First-principles data

## Sr2In5Sn in I4mm
r²SCAN results
n(In 5s) per atom summed over filled states: 1.3
centroid of the occupied In 5s PDOS (EF = 0): -5.15 eV
n(In 5p) per atom summed over filled states: 2.1
centroid of the occupied In 5p PDOS (EF = 0): -2.50 eV
n(Sn 5s) per atom summed over filled states: 1.5
centroid of the occupied Sn 5s PDOS (EF = 0): -6.97 eV

## NaCeOsH₆ in #216
r²SCAN results
n(H 1s) per atom summed over filled states: 1.2
H 1s-band center vs. VBM (occupied states): -4.68 eV

## TiIr₄Zn₂Sn in #123
r²SCAN results
n(Ti 3d) per atom summed over filled states: 2.8
centroid of the occupied Ti 3d PDOS (EF = 0): -3.25 eV
n(Ir 5d) per atom summed over filled states: 8.3
centroid of the occupied Ir 5d PDOS (EF = 0): -3.23 eV
n(Zn 3d) per atom summed over filled states: 10
centroid of the occupied Zn 3d PDOS (EF = 0): -7.61 eV

## Cr₃SCl₇ in #156
r2SCAN+U+rVV10 results
n(Cr 3d) per atom summed over filled states: 4.5
Cr 3d-band center vs. VBM (occupied states): -2.24 eV
n(S 3p) per atom summed over filled states: 4.5
S 3p-band center vs. VBM (occupied states): -1.79 eV
n(Cl 3p) per atom summed over filled states: 5.4
Cl 3p-band center vs. VBM (occupied states): -2.61 eV

## Sc₆P₂Te₃S in #12
r²SCAN results
n(Sc 3d) per atom summed over filled states: 1.9
centroid of the occupied Sc 3d PDOS (EF = 0): -2.94 eV
n(P 3p) per atom summed over filled states: 4.1
centroid of the occupied P 3p PDOS (EF = 0): -3.61 eV
n(Te 5s) per atom summed over filled states: 1.7
centroid of the occupied Te 5s PDOS (EF = 0): -12.30 eV

## dicesium sodium ferricyanide in #14
r²SCAN results
n(N 2p) per atom summed over filled states: 3.6
N 2p-band center vs. VBM (occupied states): -2.76 eV

## Y₅Zr₃ in #65
r²SCAN results
n(Y 4d) per atom summed over filled states: 2.1
centroid of the occupied Y 4d PDOS (EF = 0): -1.10 eV
n(Zr 4d) per atom summed over filled states: 3.0
centroid of the occupied Zr 4d PDOS (EF = 0): -0.98 eV

## CPO₂NF₂ in #82
r2SCAN+rVV10 results
n(C 2p) per atom summed over filled states: 1.7
C 2p-band center vs. VBM (occupied states): -4.78 eV
n(P 3p) per atom summed over filled states: 1.2
P 3p-band center vs. VBM (occupied states): -5.89 eV
n(O 2p) per atom summed over filled states: 4.7
O 2p-band center vs. VBM (occupied states): -2.53 eV